crystal	space group	system	theory	remark	result
BaYCuTe2S	Cmcm	holes	HSE06 with spin–orbit coupling	-	900 K Seebeck coefficient when doped to 1e+18 carriers per cubic centimeter 613 uV/K; 900 K Seebeck coefficient when doped to 1e+19 carriers per cubic centimeter 425 uV/K; 900 K Seebeck coefficient when doped to 1e+20 carriers per cubic centimeter 240 uV/K; 900 K Seebeck coefficient when doped to 1e+21 carriers per cubic centimeter 89 uV/K
C₃F₅AuClN	P2₁/m	-	rVV10	-	E_form -0.96 eV per atom
a-Hf₀.₁₈₁₈Si₀.₁₈₁₈N₀.₁₈₁₈O₀.₄₅₄₅	-	Ni_Si, average over sites	HSE06	this method missed its lab check in oxides; a learned potential made the glass; only 2 of 6 sites gave a value	vertical trap level above the valence band edge for q = +1 → 0 2.40 eV; E_CBM − ε_vert(+1→0) 1.84 eV; vertical trap level above the valence band edge for q = 0 → +1 0.31 eV; E_CBM − ε_vert(0→+1) 3.93 eV; vertical trap level above the valence band edge for q = -2 → -3 5.00 eV; E_CBM − ε_vert(-2→-3) -0.54 eV
platinum pyrophosphate (PtP₂O₇)	P2₁/c	at a temperature of 600 K	r2SCAN	-	κ_L along a 3.2 W/(m K); κ_L,b 3.1 W/(m K); lattice thermal conductivity κ_l in the c direction 4.4 W/(m K)
HfScAgS₄	Imma	at a temperature of 600 K	r2SCAN	-	50% thermal conductivity accumulation frequency 34 cm⁻¹; 90% thermal conductivity accumulation frequency 132 cm⁻¹
HfZrO4	-	K migration by the interstitial mechanism, ordered ferroelectric, charge +1	RPA+ on r2SCAN's orbitals	this method missed its lab check	migration energy along the [0 0 1] direction 1.61 eV
corundum-type indium(III) oxide	R3̄c	-	r2SCAN	-	static ε_r 12.1
GaCu₅	P6̄2m	-	r2SCAN	-	interband imaginary permittivity ε″ at 0.5 eV 33; interband imaginary permittivity ε″ at 0.75 eV 20; interband imaginary permittivity ε″ at 1 eV 31; interband imaginary permittivity ε″ at 1.25 eV 36; interband imaginary permittivity ε″ at 1.5 eV 28; interband imaginary permittivity ε″ at 2 eV 7.5